| Formula | Symmetry | Functional | Remark | Average Fermi velocity [10⁵ m/s] |
|---|---|---|---|---|
| Ga$_{2}$AgW | P4/mmm, #123 | DFT-r2SCAN | doubtful | 6.792 |
| AgVSi$_{2}$ | P4/mmm, #123 | r2SCAN+D3(BJ)-ATM | doubtful | 3.517 |